AM05 run on orthorhombic chromium diantimonide (CrSb₂) [Pnnm] finished: volume of the conventional unit cell (6 atoms) = 130.8 Å³
r²SCAN+rVV10 run on hexagonal platinum monoboride (PtB) [P6₃/mmc] finished: volume of the conventional unit cell = 43.68 Å³, number of atoms in the cell = 4, volume per atom = 10.92 Å³
PET-MAD-S 1.6 (machine-learned potential) run on orthorhombic Ba₂CaS₃ [Immm] finished: volume of the conventional unit cell = 357.1 Å³, number of formula units Z = 2
DFT-PBEsol run on trigonal IrNiCu [P3m1] finished: volume of the conventional unit cell = 36.65 Å³, number of formula units Z = 1
DFT (r2SCAN) run on rhombohedral BeWN₂ [R3m] finished: volume of the conventional unit cell (hexagonal axes, 12 atoms) = 106.4 Å³
DFT-PBE run on cubic potassium trichlorocuprate(II) (KCuCl₃) [Pm3̄m] finished: volume of the conventional unit cell = 114.7 Å³, number of atoms in the cell = 5, volume per atom = 22.94 Å³
r²SCAN+SOC run on orthorhombic tungsten monoboride finished: volume of the conventional unit cell (8 atoms) = 82.68 Å³
DFT-PBEsol run on KGaOSe [Pmm2] finished: volume of the conventional unit cell = 88.45 Å³, number of formula units Z = 1